r2SCAN+rVV10 gives AgCrTe₂ (silver chromium telluride) (space group R3m) an AFM ordering temperature (TN) of 106 K, a molecular-field ordering temperature of 335 K, a ΘCW of 335 K and an energy width of the spin-wave spectrum of 92 meV.
r2SCAN predicts that Ti₃Ni₂Cu intermetallic (space group Cmmm) has an AFM ordering temperature (TN) of 122 K, a molecular-field ordering temperature of 328 K, a ΘCW of 312 K, an energy width of the spin-wave spectrum of 341 meV and a speed of the fastest magnons of 5.3 km s⁻¹.
r2SCAN predicts that TiFeAl5 (space group P4/mmm) (remark: The state that began with all its spins parallel has moments of quite other sizes, and lies 59 meV per spin above this order in r2SCAN, which is far less than in the model. So its spins don't follow the model, and none of these values can be relied on) has an AFM ordering temperature (TN) of 468 K, a molecular-field ordering temperature of 598 K, a ΘCW of -293 K, an energy width of the spin-wave spectrum of 330 meV, a speed of the fastest magnons of 140 km s⁻¹ and a velocity of the slowest spin waves of 110 km s⁻¹.
r2SCAN+U gives Cu₃Ti₂Ta₂O₁₂ (copper titanium tantalum oxide) (space group C2/m) an AFM ordering temperature (TN) of 19 K, a molecular-field ordering temperature of 24 K, a ΘCW of -12 K, an energy width of the spin-wave spectrum of 17 meV, a speed of the fastest magnons of 6.2 km s⁻¹ and a velocity of the slowest spin waves of 3.8 km s⁻¹.
r2SCAN+U gives NiIn2TiO6 (space group R3) an AFM ordering temperature (TN) of 3.9 K, a molecular-field ordering temperature of 4.7 K, a ΘCW of -1.6 K, an energy width of the spin-wave spectrum of 1.6 meV and a speed of the fastest magnons of 0.58 km s⁻¹.
r2SCAN+U predicts that Li₂MnV(PO₄)₂F₂ (space group P1̄) has an AFM ordering temperature (TN) of 24 K, a molecular-field ordering temperature of 41 K, a ΘCW of 12 K, an energy width of the spin-wave spectrum of 13 meV, a speed of the fastest magnons of 2.7 km s⁻¹ and a velocity of the slowest spin waves of 0.50 km s⁻¹.
r2SCAN+U+rVV10 predicts that MnBrF (space group P2₁/m) has an AFM ordering temperature (TN) of 14 K, a molecular-field ordering temperature of 55 K and a ΘCW of -36 K.
r2SCAN+U gives MgMn₂(PO₄)₂ (space group Amm2) an AFM ordering temperature (TN) of 16 K, a molecular-field ordering temperature of 73 K and a ΘCW of -83 K.